Calculated properties

With r²SCAN, we obtain for Sc2Pd3Sn2 (R3m) an elastic constant (C11) of 177 GPa, an elastic constant (C12) of 103 GPa, an elastic constant (C13) of 79.1 GPa, an elastic constant (C33) of 182 GPa, an elastic constant (C44) of 36.5 GPa and an elastic constant (C14) of -16.3 GPa.
With r²SCAN+rVV10, we obtain for orthorhombic GeS2 an elastic constant (C11) of 56.0 GPa, an elastic constant (C12) of 12.4 GPa, an elastic constant (C13) of 19.6 GPa, an elastic constant (C22) of 72.4 GPa, an elastic constant (C23) of 7.5 GPa and an elastic constant (C33) of 23.6 GPa.
With r²SCAN, we obtain for Cu2ZnF8 (P21/c) an elastic constant (C44) of 19.2 GPa, an elastic constant (C55) of 40.1 GPa, an elastic constant (C66) of 9.1 GPa, an elastic constant (C15) of 3.9 GPa, an elastic constant (C25) of 3.3 GPa and an elastic constant (C35) of 13.8 GPa.
Calculations on La2SiO4(CN2) (P21/c) with r²SCAN yield an elastic constant (C11) of 183 GPa, an elastic constant (C12) of 49.7 GPa, an elastic constant (C13) of 67.9 GPa, an elastic constant (C22) of 186 GPa, an elastic constant (C23) of 49.1 GPa and an elastic constant (C33) of 161 GPa.
With r²SCAN, we obtain for MnCo5Ga6 (Immm) an elastic constant (C11) of 290 GPa, an elastic constant (C12) of 139 GPa, an elastic constant (C13) of 70.4 GPa, an elastic constant (C22) of 194 GPa, an elastic constant (C23) of 149 GPa and an elastic constant (C33) of 286 GPa.
Calculations on LiClO4·3H2O (P63mc) with r²SCAN+rVV10 yield an elastic constant (C11) of 60.0 GPa, an elastic constant (C12) of 24.5 GPa, an elastic constant (C13) of 12.6 GPa, an elastic constant (C33) of 35.3 GPa and an elastic constant (C44) of 11.6 GPa.
With r²SCAN, we obtain for Sr2Ni4GeSi (P-3m1) an elastic constant (C11) of 198 GPa, an elastic constant (C12) of 79.7 GPa, an elastic constant (C13) of 26.7 GPa, an elastic constant (C33) of 126 GPa, an elastic constant (C44) of 17.2 GPa and an elastic constant (C14) of 0.6 GPa.
Calculations on Y3RhPt2Zn2Sn (Amm2) with r²SCAN yield an elastic constant (C11) of 130 GPa, an elastic constant (C12) of 101 GPa, an elastic constant (C13) of 93.3 GPa, an elastic constant (C22) of 148 GPa, an elastic constant (C23) of 88.5 GPa and an elastic constant (C33) of 157 GPa.
With r²SCAN, we obtain for NbV4Mo (F-43m) an elastic constant (C11) of 309 GPa, an elastic constant (C12) of 166 GPa and an elastic constant (C44) of 75.7 GPa.
With r²SCAN, we obtain for Sc5Rh4Sn (P4/mmm) an elastic constant (C11) of 233 GPa, an elastic constant (C12) of 59.8 GPa, an elastic constant (C13) of 77.4 GPa, an elastic constant (C33) of 192 GPa, an elastic constant (C44) of 42.2 GPa and an elastic constant (C66) of 39.1 GPa.
Calculations on Sr2Pd3AgGa4 (P-4m2) with r²SCAN yield an elastic constant (C11) of 118 GPa, an elastic constant (C12) of 47.4 GPa, an elastic constant (C13) of 77.2 GPa, an elastic constant (C33) of 98.2 GPa, an elastic constant (C44) of 29.0 GPa and an elastic constant (C66) of 10.6 GPa.
Calculations on Mg4Pt2In5 (P2/m) with r²SCAN yield an elastic constant (C11) of 104 GPa, an elastic constant (C12) of 40.2 GPa, an elastic constant (C13) of 44.1 GPa, an elastic constant (C22) of 69.2 GPa, an elastic constant (C23) of 38.9 GPa and an elastic constant (C33) of 110 GPa.
Calculations on Pd2PtSn4 (R-3m) with r²SCAN yield an elastic constant (C11) of 150 GPa, an elastic constant (C12) of 102 GPa, an elastic constant (C13) of 71.8 GPa, an elastic constant (C33) of 187 GPa, an elastic constant (C44) of 40.4 GPa and an elastic constant (C14) of 1.7 GPa.
With r²SCAN, we obtain for Sc4Mg5Zr (P4/mmm) an elastic constant (C11) of 70.6 GPa, an elastic constant (C12) of 49.0 GPa, an elastic constant (C13) of 48.8 GPa, an elastic constant (C33) of 67.5 GPa, an elastic constant (C44) of 63.6 GPa and an elastic constant (C66) of 57.2 GPa.
With r²SCAN, we obtain for Ca5Pd2Sb (I4/mcm) an elastic constant (C11) of 69.3 GPa, an elastic constant (C12) of 29.7 GPa, an elastic constant (C13) of 30.5 GPa, an elastic constant (C33) of 46.6 GPa, an elastic constant (C44) of 24.3 GPa and an elastic constant (C66) of 21.3 GPa.
With r²SCAN, we obtain for Hf2ON2 (P1) an elastic constant (C11) of 382 GPa, an elastic constant (C12) of 150 GPa, an elastic constant (C13) of 152 GPa, an elastic constant (C22) of 371 GPa, an elastic constant (C23) of 153 GPa and an elastic constant (C33) of 372 GPa.
Calculations on NbRh3 (P63/mmc) with r²SCAN yield an elastic constant (C11) of 468 GPa, an elastic constant (C12) of 175 GPa, an elastic constant (C13) of 165 GPa, an elastic constant (C33) of 520 GPa and an elastic constant (C44) of 119 GPa.
With r²SCAN+rVV10, we obtain for C6H6AgLiN4 (P21/c) an elastic constant (C46) of 2.1 GPa.
With r²SCAN+U, we obtain for NiPdO3 (R-3) an elastic constant (C11) of 327 GPa, an elastic constant (C12) of 152 GPa, an elastic constant (C13) of 148 GPa, an elastic constant (C33) of 262 GPa, an elastic constant (C44) of 94.2 GPa and an elastic constant (C14) of -2.8 GPa.
With r²SCAN+U, we obtain for CaMn6SiO12 (I41/acd) an elastic constant (C11) of 277 GPa, an elastic constant (C12) of 130 GPa, an elastic constant (C13) of 127 GPa, an elastic constant (C33) of 307 GPa, an elastic constant (C44) of 65.4 GPa and an elastic constant (C66) of 36.7 GPa.
With r²SCAN, we obtain for CaNiIn (C2/m) an elastic constant (C11) of 78.3 GPa, an elastic constant (C12) of 54.0 GPa, an elastic constant (C13) of 29.0 GPa, an elastic constant (C22) of 87.7 GPa, an elastic constant (C23) of 32.2 GPa and an elastic constant (C33) of 78.3 GPa.
Calculations on BiSb2Te4 (R-3m) with r²SCAN+rVV10 (remark: elastically unstable) yield an elastic constant (C11) of 45.5 GPa, an elastic constant (C12) of 54.8 GPa, an elastic constant (C13) of 27.8 GPa, an elastic constant (C33) of 39.5 GPa, an elastic constant (C44) of 18.8 GPa and an elastic constant (C14) of 7.3 GPa.
Calculations on Y4SiAsSe2 (P2/m) with r²SCAN yield an elastic constant (C44) of 63.9 GPa, an elastic constant (C55) of 63.1 GPa, an elastic constant (C66) of 52.4 GPa, an elastic constant (C15) of -16.3 GPa, an elastic constant (C25) of 17.0 GPa and an elastic constant (C35) of 0.3 GPa.
With r²SCAN, we obtain for Y4As2PS (P2/m) an elastic constant (C11) of 166 GPa, an elastic constant (C12) of 42.8 GPa, an elastic constant (C13) of 55.5 GPa, an elastic constant (C22) of 165 GPa, an elastic constant (C23) of 55.7 GPa and an elastic constant (C33) of 151 GPa.
With r²SCAN, we obtain for ZnMnTiS4 (Imma) an elastic constant (C11) of 134 GPa, an elastic constant (C12) of 45.9 GPa, an elastic constant (C13) of 56.5 GPa, an elastic constant (C22) of 129 GPa, an elastic constant (C23) of 70.6 GPa and an elastic constant (C33) of 109 GPa.
With r²SCAN, we obtain for V2O5 (Fdd2) (remark: elastically unstable) an elastic constant (C44) of -0.9 GPa, an elastic constant (C55) of 9.1 GPa and an elastic constant (C66) of 0.0 GPa.
Calculations on V2Fe3Ni4 (C2/m) with r²SCAN yield an elastic constant (C44) of 148 GPa, an elastic constant (C55) of 74.4 GPa, an elastic constant (C66) of 137 GPa, an elastic constant (C15) of 18.3 GPa, an elastic constant (C25) of 10.6 GPa and an elastic constant (C35) of -41.9 GPa.
Calculations on Sr4LaMn5O13 (Pm) with r²SCAN+U yield an elastic constant (C46) of -0.9 GPa.
With r²SCAN+U, we obtain for Mn3TiO6 (P1) an elastic constant (C45) of -19.1 GPa, an elastic constant (C46) of -16.3 GPa and an elastic constant (C56) of -4.6 GPa.
With r²SCAN, we obtain for La8RhIn2 (C2/m) an elastic constant (C44) of 8.4 GPa, an elastic constant (C55) of 17.9 GPa, an elastic constant (C66) of 17.0 GPa, an elastic constant (C15) of -5.0 GPa, an elastic constant (C25) of 7.7 GPa and an elastic constant (C35) of 2.3 GPa.
With r²SCAN, we obtain for Mg2MnVN4 (Pmn21) an elastic constant (C44) of 71.9 GPa, an elastic constant (C55) of 75.4 GPa and an elastic constant (C66) of 44.1 GPa.
With r²SCAN, we obtain for marcasite-type RuTe2 (Pnnm) an elastic constant (C44) of 53.5 GPa, an elastic constant (C55) of 85.9 GPa and an elastic constant (C66) of 101 GPa.